Simulation summary

Sr2CuPoO6 (I4/m); DFT (r2SCAN); net magnetic moment μ 0.1 μB/atom
strontium niobium germanide SrNbGe3 (P6_3/mmc); DFT (r2SCAN); plasma frequency ωp 3.08 eV; Fermi-surface rms average of vF 5.41 ×10⁵ m/s; ρλ 29.4 ×10⁻¹⁶ Ω m²; minimum plasma energy ħω_p 2.76 eV; largest intraband plasma frequency 3.23 eV; ρλ product along the best axis 27.7 ×10⁻¹⁶ Ω m²
CdGeN2 (Pna21), (010) surface, 3.4 Å film; r2SCAN+SOC (remark: doubtful: it includes the strain energy of another functional's geometry); E_surf 1.4 J/m²
As2Se3 (C2/m), F on Se's site, site 4i at 0.27 0 0.33, in the growth that favours it most; r2SCAN+rVV10 with HSE06 band edges; formation energy E_f of the defect with charge +1 for a Fermi level at the top of the valence band 0.20 eV; formation energy E_f of the defect with charge 0 for a Fermi level at the top of the valence band 1.20 eV; formation energy E_f of the defect with charge -1 for a Fermi level at the top of the valence band 1.46 eV
calcium tin oxide Ca2Sn3O8 (C2/m); DFT (r2SCAN); ΔHf -2.4 eV/atom
Mg2Ir3Sn intermetallic (P-3m1); DFT (r2SCAN); PDOS(EF) of iridium 5d orbitals per eV per atom of Ir 0.23; PDOS(EF) of tin 5s orbitals per eV per atom of Sn 0.028; PDOS(EF) of tin 5p orbitals per eV per atom of Sn 0.11
SrCa2YbSb2O (I4mm); r2SCAN+rVV10; ΔHf -1.9 eV/atom
amorphous Zr0.7Y0.3O1.85 on GaN; r2SCAN with hybrid band edges (remark: a learned potential made the glass; this method failed a lab check: barrier for electrons); conduction-edge offset (barrier for electrons) 1.573 eV
Ba2PdPuO6 (R-3); r2SCAN+U; magnitude of CQ(O) 6.51 MHz; highest nuclear quadrupole resonance frequency of oxygen 1.95 MHz
LaYRu2Zn (Imm2), neutral Ru-on-La antisite, 30-atom cell; r2SCAN+SOC; DOS within ~0.4 eV of EF 0.701 states/eV per atom
Ce2AsTe3 (P-4m2); r2SCAN+rVV10; PDOS(EF) of cerium 5d orbitals per eV per atom of Ce 0.059; PDOS(EF) of cerium 4f orbitals per eV per atom of Ce 0.49; PDOS(EF) of arsenic 4s orbitals per eV per atom of As 0.024; PDOS(EF) of arsenic 4p orbitals per eV per atom of As 0.38; PDOS(EF) of tellurium 5s orbitals per eV per atom of Te 0.010; PDOS(EF) of tellurium 5p orbitals per eV per atom of Te 0.10
cubic SrSe(100)/hexagonal MoSe2(0001) interface; r2SCAN+rVV10; work of separation 0.349 J/m²; minimum interfacial distance 3.44 Å; interface dipole potential step ΔV -0.194 eV